Computed values

SrCuIn5 (P4/mmm) | r2SCAN | lightness (L*): 90 | CIELAB a*: -1 | CIE 1976 b* coordinate: 3 | metric chroma C*ab: 3
V4W5 (C2/m) | r2SCAN | lightness (L*): 80 | CIELAB a*: 2 | CIE 1976 b* coordinate: 1 | metric chroma C*ab: 2
tetragonal Y₅IrS₄ (I4/mmm) | r2SCAN | lightness (L*): 60 | CIELAB a*: 13 | CIE 1976 b* coordinate: -6 | metric chroma C*ab: 14
La3AgZn8 (R3m) | r2SCAN | lightness (L*): 85 | CIELAB a*: 2 | CIE 1976 b* coordinate: 0.00 | metric chroma C*ab: 2